Calculated properties

defect chalcopyrite Ga2HgSe4, -2% equibiaxial strain in (001) by DFT (PBEsol) → m_e* 0.10 mₑ
trigonal InN2Sc in P3m1 by DFT (PBEsol) → m_e* 0.20 mₑ
T2-MgAl2C2 in P-3m1, +1% uniaxial strain along [11-20] by PBEsol+D3(BJ) → m_e* 0.36 mₑ
layered perovskite O4Sr2Ti, -2% equibiaxial strain in (001) by WC (remark: doubtful) → m_e* 0.55 mₑ
ilmenite-type GeMgO3 in R-3, at p = 8 GPa by BLYP → m_e* 0.36 mₑ
zinc-blende GaP in F-43m by DFT (PBE) → m_e* 0.31 mₑ; vs experimental value: electron mass 0.35 m_e (zincblende, X minimum)
half-Heusler LiSbZn by r2SCAN meta-GGA → m_e* 0.22 mₑ
Mg3CdZn2O6 in Cm by DFT (PBEsol) → m_e* 0.24 mₑ
orthorhombic InN4Sc2Y in Cmmm by r2SCAN meta-GGA → m_e* 0.34 mₑ
monoclinic Mg3O8Zn5 in Cm, -0.75% equibiaxial strain in (100) by DFT (PBEsol) → m_e* 0.23 mₑ
trigonal AlBaGeH in P3m1 by LDA (VWN) → m_e* 0.25 mₑ
rhombohedral CNNaO in R3m, +1% equibiaxial strain in (0001) by r2SCAN meta-GGA → m_e* 0.63 mₑ
rock-salt PbSe in Fm-3m, +4.5% uniaxial strain along [001], other dimensions held by SCAN → m_e* 0.15 mₑ; vs experimental value: unstrained PbSe (Fm-3m): electron mass 0.07 m_e (300 K)
tetragonal AlGa2Sb3 in I-4m2 by GLLB-SC → m_e* 0.05 mₑ
tetragonal CdF4Pb in P4/mmm by DFT (PBEsol) → m_e* 0.47 mₑ
trigonal Ga3InSSe3 in P3m1, +1.5% axial strain along [0001] at fixed cross-section by PBE+D3(BJ) → m_e* 0.12 mₑ
SrHfN2 in P63/mmc by r²SCAN+rVV10 → m_e* 0.32 mₑ
AlBAs2 in R3m by DFT (PBEsol) → m_e* 0.32 mₑ
1T-HfSe2 in P-3m1, sheared by +3.6% between the [11-20] and [0001] axes by rev-vdW-DF2 (remark: doubtful) → m_e* 0.43 mₑ
hexagonal AgO2Sc in P63/mmc by DFT (PBEsol) → m_e* 0.58 mₑ
trigonal BGaP2 in P3m1 by DFT (PBEsol) (remark: doubtful: the gap is so narrow that the bands may be inverted) → m_e* 0.32 mₑ
B4 OZn by DFT-LDA → m_e* 0.15 mₑ; vs experimental value: electron mass 0.27 m_e (hexagonal, 300 K)
TiSiC2 in P3m1, -2% uniaxial strain along [0001] by DFT-LDA → m_e* 0.23 mₑ
rhombohedral GaLiMgO6Te in R3 by r2SCAN meta-GGA → m_e* 0.44 mₑ